Cu₂CaSi₂ (I4/mmm)
functional: DFT-r2SCAN
plasma frequency ωp: 5.96 eV
root mean square (RMS) electron velocity on the Fermi surface: 8.73 ×10⁵ m/s
ρλ: 12.3 ×10⁻¹⁶ Ω m²
plasma frequency along the direction where it is lowest: 5.58 eV
maximum Drude plasma frequency: 6.66 eV
resistivity–mean free path product along the best axis: 9.92 ×10⁻¹⁶ Ω m²

PtHfSi (Pnma)
functional: DFT-r2SCAN
Hf 5d projected DOS at the Fermi level (states/eV per Hf atom): 0.12
Pt 5d projected DOS at the Fermi level (states/eV per Pt atom): 0.043
Si 3p projected DOS at the Fermi level (states/eV per Si atom): 0.027

PbRa₄O₅ (I4)
functional: DFT-r2SCAN
valence-band hole effective mass within the ab plane: 9.8 m0
hole mass parallel to the c-axis: 1.2 m0

C₅H₄CuO₄ (P4₁2₁2)
functional: r²SCAN+rVV10
C11: 28.5 GPa
C12: 10.5 GPa
C13: 15.6 GPa
C33: 34.3 GPa
C44: 14.5 GPa
C66: 28.5 GPa

Co2AgZn3 (Cmmm)
functional: DFT-r2SCAN
Curie temperature: 447 K
TMF: 574 K
Curie–Weiss temperature: 574 K
bandwidth of spin-wave excitations: 334 meV

FeCu₂GeS₄ (Pmn2₁)
functional: DFT-r2SCAN
net magnetization: 0.00 μB/atom

(112̄0)-oriented ZnCuPdCa surface (R3m), t_film = 6.4 Å
functional: DFT-PBEsol
work function Φ: 3.99 eV

PbRbPS₄ (P2₁2₁2₁), conduction-band electrons
functional: r²SCAN with spin–orbit coupling
S (900 K, doping 1e+18 cm⁻³): -686 uV/K
S (900 K, doping 1e+19 cm⁻³): -488 uV/K
S (900 K, doping 1e+20 cm⁻³): -292 uV/K
S (900 K, doping 1e+21 cm⁻³): -117 uV/K